DFT results

cubic MnGa4 (No. 229) | PBEsol (remark: not the ground state) | unit-cell volume (Z = 2): 167.4 Å³
hexagonal ThRu3B2 (No. 191) | PET-MAD-S 1.6 (machine-learned potential) | cell volume V: 81.14 Å³ | number of formula units Z: 1 | volume per atom: 13.52 Å³
tetragonal Ag2Cu5 (No. 139) | PET-OMat-S (machine-learned potential) | unit cell volume (14 atoms): 189.5 Å³
NiGeO3 (R-3) | r2SCAN | unit cell volume (hexagonal axes, 30 atoms): 287.7 Å³
BaSrPd (Pnma) | r2SCAN | conventional cell volume: 444.0 Å³ | number of atoms in the cell: 12 | volume per atom: 37.00 Å³
tetragonal AuSn3Se2 (No. 139) | r2SCAN+rVV10 | unit-cell volume (12 atoms): 296.4 Å³ | volume per atom: 24.70 Å³
hexagonal In3BO3 (No. 176) | r2SCAN | unit cell volume: 224.4 Å³ | number of atoms in the cell: 14 | volume per atom: 16.03 Å³
tetragonal Zn4SSe2Te (No. 123) | r2SCAN | unit cell volume: 156.4 Å³ | number of formula units Z: 1 | volume per atom: 19.55 Å³
trigonal Al3Co4Ag (No. 156) | PET-OMat-S (machine-learned potential) | volume of the unit cell (8 atoms): 105.9 Å³ | volume per atom: 13.23 Å³
gamma′-TiCo3 | r2SCAN+rVV10 (remark: doubtful) | conventional cell volume (4 atoms): 45.68 Å³ | volume per atom: 11.42 Å³
rhombohedral CsO3Br (No. 160) | PBE+D3 | unit cell volume (hexagonal axes, 15 atoms): 324.1 Å³
cubic Na4Cl3F (No. 221) | BLYP | conventional cell volume: 175.1 Å³ | number of formula units Z: 1